DFT results

PbMnNpO5 [P-1] | r2SCAN+U | volume of the unit cell: 251.4 Å³ | number of formula units Z: 2 | volume per atom: 15.71 Å³
AgMo4 [P-1] | HISS | volume of the unit cell (Z = 1): 78.49 Å³
TaSbSe5 [I4mm] | DFT (PBEsol) | volume of the unit cell (Z = 2): 625.9 Å³
ZrNi2O4 [Pc] | r2SCAN+U | volume of the unit cell (Z = 10): 730.1 Å³
monoclinic aluminum orthoniobate [C2/m] | DFT (PBEsol) | volume of the unit cell: 281.9 Å³ | number of atoms in the cell: 24
tetrataenite (NiFe) | DFT (r2SCAN) | volume of the unit cell (Z = 1): 22.26 Å³ | volume per atom: 11.13 Å³
Mo2Hf [Fd-3m] | DFT (PBEsol) | volume of the unit cell (24 atoms): 421.0 Å³
WFe3P2 [Pmn21] | DFT (r2SCAN) | volume of the unit cell: 139.0 Å³ | number of atoms in the cell: 12
rocksalt yttrium(III) nitride | DFT (r2SCAN) | volume of the unit cell: 117.3 Å³ | number of atoms in the cell: 8
Li3AgPb2Te4 [P3m1] | r2SCAN+rVV10 | volume of the unit cell (Z = 1): 277.9 Å³
yttrium ruthenate [Fd-3m] | r2SCAN+U | volume of the unit cell: 1049 Å³ | number of atoms in the cell: 88
ordered BiI1.5Cl1.5 [Fdd2] | DFT (LDA) | volume of the unit cell: 2268 Å³ | number of atoms in the cell: 64 | volume per atom: 35.43 Å³
InAu4La2Si3 [P-4m2] | DFT (r2SCAN) | volume of the unit cell: 207.3 Å³ | number of formula units Z: 1
Sn3SeTe2 [C2/m] | DFT (PBEsol) | volume of the unit cell (Z = 4): 707.1 Å³
Sn6Ni3Gd [Pmmn] | PBE+U | volume of the unit cell: 419.2 Å³ | number of formula units Z: 2
Sr5(PO4)3Br [P63/m] | DFT (r2SCAN) | volume of the unit cell: 622.9 Å³ | number of formula units Z: 2
CuAgF4 [I4/mcm] | r2SCAN+U | volume of the unit cell: 291.8 Å³ | number of formula units Z: 4 | volume per atom: 12.16 Å³
Ga3AlS4Te2 [Cm] | hybrid DFT (HSE06) | volume of the unit cell: 521.6 Å³ | number of formula units Z: 2 | volume per atom: 26.08 Å³
Fe2Cu4K2S5 [I4/mmm] | DFT (PBEsol) | volume of the unit cell: 429.8 Å³ | number of atoms in the cell: 26 | volume per atom: 16.53 Å³
AgSbSe3 [C2/m] | r2SCANh | volume of the unit cell: 548.4 Å³ | number of formula units Z: 4 | volume per atom: 27.42 Å³
V4Ti2O13 [C2/m] | DFT (r2SCAN) | volume of the unit cell: 445.4 Å³ | number of atoms in the cell: 38
NbNi2Al3 [P4/mmm] | DFT (r2SCAN) | volume of the unit cell (6 atoms): 79.98 Å³
InGaO3 [R3c] | DFT (PBEsol) | volume of the unit cell (hexagonal axes, Z = 6): 330.0 Å³
AuInO [Cmme] | DFT (PBEsol) | volume of the unit cell: 236.7 Å³ | number of formula units Z: 4
Ni4PtFe2 [Cm] | DFT (PBEsol) | volume of the unit cell (14 atoms): 160.1 Å³
C6H6N4O2 [P-1] | HSE06+D3 | volume of the unit cell: 331.4 Å³ | number of atoms in the cell: 36
stishovite (silicon(IV) oxide) [P42/mnm] | r2SCAN+rVV10 | volume of the unit cell (6 atoms): 46.50 Å³
C20H8O2 [P21/c] | HSE06+D3 | volume of the unit cell (60 atoms): 590.7 Å³ | volume per atom: 9.845 Å³
B2 MnNi | HSE12 | volume of the unit cell: 26.04 Å³ | number of formula units Z: 1
AlBaH3 [P21/m] | DFT (r2SCAN) | volume of the unit cell (10 atoms): 160.3 Å³
Ag5O2(PO4)2 [P-1] | DFT (r2SCAN) | volume of the unit cell (17 atoms): 229.5 Å³ | volume per atom: 13.50 Å³
Pb2SiAs [R-3m] | optB86b-vdW | volume of the unit cell (hexagonal axes, 24 atoms): 661.4 Å³